{"formula": "triclinic C8H14Cl4CuN4S2", "sg": "P-1, #2", "xc": "r2SCAN+rVV10", "EFG tensor eigenvalue V_zz for Cu [×10²¹ V/m²]": -14.2, "quadrupole asymmetry parameter for copper": 0.12, "magnitude of e²qQ/h at the Cu site [MHz]": 75.7, "position of the highest-frequency peak in the copper NQR spectrum [MHz]": 37.9}
{"formula": "Nb2SiC", "sg": "P63/mmc", "xc": "DFT-r2SCAN", "incompressibility [GPa]": 217}
{"formula": "monoclinic CaGd2Po4", "sg": "P2/m, #10", "xc": "r2SCAN+rVV10", "electron effective mass along [010] [m_e]": 0.29, "effective mass of electrons in the [101] direction [m_e]": 0.31, "effective mass of electrons in the [10−1] direction [m_e]": 2.3}
{"formula": "monoclinic La2RhCuAu", "sg": "P2_1/m, #11", "xc": "DFT-r2SCAN", "volume-specific absorption cross-section σ_abs/V of a small sphere in H₂O (400–700 nm) [μm²/μm³]": 16, "volume-specific absorption cross-section σ_abs/V of a small sphere in H₂O (700–1350 nm) [μm²/μm³]": 6.0}
{"formula": "CrVO3", "sg": "P1", "xc": "r2SCAN+U", "E_hull [meV atom⁻¹]": 7, "theoretical density [g cm⁻³]": 5.05}
{"formula": "rhombohedral Sc2OS", "sg": "R-3m, #166", "xc": "DFT-PBEsol", "remark": "doubtful", "room-temperature resistivity [μΩ-cm]": 69.5}
{"formula": "orthorhombic La2FeSbO7", "sg": "Imma, #74", "xc": "r2SCAN+U", "per-atom electron population of the occupied Sb(5s) states": 0.7, "normalized first moment of the occupied Sb 5s projected density of states about the VBM [eV]": -8.34, "per-atom electron population of the occupied Sb(5p) states": 1.1, "normalized first moment of the occupied Sb 5p projected density of states about the VBM [eV]": -5.02, "per-atom electron population of the occupied O(2p) states": 4.9, "normalized first moment of the occupied O 2p projected density of states about the VBM [eV]": -2.58}
{"formula": "monoclinic Ge(SeO3)2", "sg": "P2_1/c, #14", "case": "fluorine dopant on an oxygen site, reduced coordinates (0.29, 0.71, 0.59), position 4e", "xc": "r2SCAN with HSE06 band edges", "luminescence band width at room temperature for capture of an electron by the defect with charge +1 [eV]": 0.88}
{"formula": "Na5Tm4Si4O16F", "sg": "I-4", "xc": "DFT-r2SCAN", "ε_s": 11.3}
{"formula": "orthorhombic Ca3MgTe4", "sg": "Cmmm, #65", "xc": "r2SCAN+rVV10 and r2SCAN", "Fröhlich electron-phonon coupling parameter for holes": 1.38, "polaronic binding energy of a hole [meV]": 39, "polaron mass for holes [m_e]": 0.64, "average LO phonon energy [meV]": 28}
{"formula": "Mg2SnSiO6", "sg": "C2/m", "xc": "DFT-PBEsol", "enthalpy of formation [eV atom⁻¹]": -2.36}
{"formula": "monoclinic Rb2YbP2O7", "sg": "C2/c, #15", "xc": "DFT-r2SCAN", "Bader partial charge averaged over Rb sites [e]": 0.87, "Bader partial charge averaged over Yb sites [e]": 1.71, "Bader partial charge averaged over P sites [e]": 3.85, "Bader partial charge averaged over O sites [e]": -1.59}